Calculated properties

| Formula | Space group | Functional | Remark | Magnetic moment [μB/formula unit] |
|---|---|---|---|---|
| Cr3Si-type PtV3 | - | PBE | - | 0.00 |
| NiCoMn2 | P4/mmm, No. 123 | LDA | - | 7.93 |
| Rh3Ce2Ge5 | Ibam, No. 72 | r2SCAN | - | 0.23 |
| SnIrAs | P2_1/c, No. 14 | HSE06 | - | 0.00 |
| MgNiO2HF | P3m1, No. 156 | HSE06 | - | 0.00 |
| Ga2CuHf6 | P-62m, No. 189 | r2SCAN | - | 0.00 |
| Ba3Sn2 | R-3 | r²SCAN+rVV10 | the magnetic order is undecided | 0.29 |
| 1T-chromium ditelluride | P-3m1, No. 164 | PBE0 | in its own antiferromagnetic order | 0.00 |